[DFT-HSE06] Be₂BrCl₃ in Pc: conventional cell volume = 274.6 Å³, number of formula units Z = 2, volume per atom = 22.88 Å³
[DFT-r2SCAN] monoclinic hafnium tetrafluoride: volume of the conventional unit cell (Z = 12) = 722.4 Å³
[DFT-r2SCAN] AcBO₃ in P2₁/m: conventional cell volume (Z = 2) = 140.1 Å³
[HSEsol] MnTi₃ in Immm: cell volume V = 117.4 Å³, number of formula units Z = 2
[DFT-HSE06] CeCs₂IBr₅ in Cm: cell volume = 748.7 Å³, number of atoms in the cell = 18, volume per atom = 41.60 Å³
[DFT-PBE] palladium ditelluride (PdTe₂) in Pa3̄: unit cell volume = 298.9 Å³, number of formula units Z = 4
[SCAN] VP2 in P6/mmm: cell volume (3 atoms) = 38.86 Å³
[DFT-HSE06] GaNaTe₂ in I4/mcm: conventional cell volume = 463.6 Å³, number of atoms in the cell = 16, volume per atom = 28.98 Å³
[MACE-MPA-0 (machine-learned potential)] ordered Zr₀.₅Ti₀.₅O₂ in I4̄m2: cell volume V (12 atoms) = 161.0 Å³, volume per atom = 13.41 Å³
[SCAN] bismuth niobate (BiNbO₄) in P2₁: volume of the unit cell = 224.6 Å³, number of atoms in the cell = 12, volume per atom = 18.72 Å³
[DFT (LDA)] Cr₃Ag₃Se₂STe₃ in Cm: unit cell volume (Z = 2) = 502.3 Å³, volume per atom = 20.93 Å³
[DFT-PBEsol] AlB2-type ZrB2 in P6/mmm: unit cell volume (Z = 1) = 30.27 Å³
[DFT-r2SCAN] PaSO in F4̄3m: unit cell volume (12 atoms) = 219.0 Å³
[CHGNet 0.3.0+D3(BJ) (machine-learned potential)] WSeS in P-6m2: conventional cell volume = 226.0 Å³, number of formula units Z = 4
[optB88-vdW] GaGeS in R-3m: cell volume (hexagonal axes) = 422.8 Å³, number of atoms in the cell = 18
[DFT-HSE06] AuSrAs in P6̄m2: unit cell volume (3 atoms) = 75.27 Å³, volume per atom = 25.09 Å³
[rev-vdW-DF2] SnGeSb4Te8 in P2/m: volume of the conventional unit cell = 446.7 Å³, number of atoms in the cell = 14, volume per atom = 31.90 Å³
[HSEsol] B2 IrSc: cell volume V (2 atoms) = 32.16 Å³, volume per atom = 16.08 Å³
[DFT-r2SCAN] Al₂ZnCu₄Sc in R3̄m: unit-cell volume (hexagonal axes, Z = 3) = 335.3 Å³
[PET-OMAD-S (machine-learned potential)] W₃MoSe₁₂ in R3̄: volume of the unit cell (hexagonal axes) = 1044 Å³, number of formula units Z = 3
[DFT-r2SCAN] Ga₂In₂La₃ in C2/m: volume of the unit cell (14 atoms) = 404.4 Å³
[DFT-PBEsol] Ti₄Ta₂CN₂ in C2: unit cell volume = 225.3 Å³, number of formula units Z = 2
[MACE-MPA-0 (machine-learned potential)] ScInZnSe3 in Cmcm: unit cell volume = 610.4 Å³, number of atoms in the cell = 24
[DFT-PBEsol] Rh₂Y₅O₁₂ in C2/m: cell volume = 488.5 Å³, number of formula units Z = 2